| Crystal | Space group | Functional | Result |
|---|---|---|---|
| HgPd4F12 | I4/mmm | DFT (r2SCAN) | electronic density of states N(EF) with SO coupling 0.09 per eV per atom |
| Sr2Au | Pnnm | DFT (r2SCAN) | electronic density of states N(EF) with SO coupling 0.57 per eV per atom |
| Mg4AuIn3 | P4/mmm | DFT (r2SCAN) | electronic density of states N(EF) with SO coupling 0.37 per eV per atom |
| Pd20Te7 | R-3 | DFT (r2SCAN) | electronic density of states N(EF) with SO coupling 0.47 per eV per atom |
| α-RhBi4 | - | r²SCAN+rVV10 | electronic density of states N(EF) with SO coupling 0.24 per eV per atom |
| Li4Sr2PbSn | Pmm2 | DFT (r2SCAN) | electronic density of states N(EF) with SO coupling 0.08 per eV per atom |
| Hf3Zr3CuSb2 | P-62m | DFT (r2SCAN) | electronic density of states N(EF) with SO coupling 0.82 per eV per atom |
| Pt3AuSn6 | R-3m | DFT (r2SCAN) | electronic density of states N(EF) with SO coupling 0.28 per eV per atom |
| Ag3Ga2Sn2 | P-1 | DFT (r2SCAN) | electronic density of states N(EF) with SO coupling 0.33 per eV per atom |
| Ac4Re6O19 | I23 | DFT (r2SCAN) | electronic density of states N(EF) with SO coupling 0.09 per eV per atom |
| ordered Ta1.5Nb1.5B2 | Amm2 | DFT (r2SCAN) | electronic density of states N(EF) with SO coupling 0.25 per eV per atom; cohesive energy Ec including the spin-orbit interaction 7.36 eV per atom |
| Y11Pt4Zn9 | Cmmm | DFT (r2SCAN) | electronic density of states N(EF) with SO coupling 0.66 per eV per atom; cohesive energy Ec including the spin-orbit interaction 3.96 eV per atom |
| MnTaTe4 | P2/m | r²SCAN+rVV10 | electronic density of states N(EF) with SO coupling 0.38 per eV per atom |
| Au4Al | Cmmm | DFT (r2SCAN) | electronic density of states N(EF) with SO coupling 0.28 per eV per atom |
| La3AuIn3Ge2 | P-62m | DFT (r2SCAN) | electronic density of states N(EF) with SO coupling 0.57 per eV per atom |
| MoMn2Ir | Imm2 | DFT (r2SCAN) | electronic density of states N(EF) with SO coupling 0.43 per eV per atom |
| Sb4Te2Se | R-3m | r²SCAN+rVV10 | electronic density of states N(EF) with SO coupling 0.08 per eV per atom |
| HfZr14Nb | Amm2 | DFT (r2SCAN) | electronic density of states N(EF) with SO coupling 1.01 per eV per atom; cohesive energy Ec including the spin-orbit interaction 5.61 eV per atom |
| Ta2Mo3 | P4/mmm | DFT (r2SCAN) | electronic density of states N(EF) with SO coupling 0.46 per eV per atom |
| Sc5In2Sb | I4/mcm | DFT (r2SCAN) | electronic density of states N(EF) with SO coupling 0.73 per eV per atom |
| LaSnGe | Cmcm | DFT (r2SCAN) | electronic density of states N(EF) with SO coupling 0.46 per eV per atom |
| Sr2NiIrAl4 | Amm2 | DFT (r2SCAN) | electronic density of states N(EF) with SO coupling 0.48 per eV per atom |
| NbNiRhPt | I-4m2 | DFT (r2SCAN) | electronic density of states N(EF) with SO coupling 0.79 per eV per atom; cohesive energy Ec including the spin-orbit interaction 5.87 eV per atom |
| TiW | Cmmm | DFT (r2SCAN) | electronic density of states N(EF) with SO coupling 1.08 per eV per atom; cohesive energy Ec including the spin-orbit interaction 6.12 eV per atom |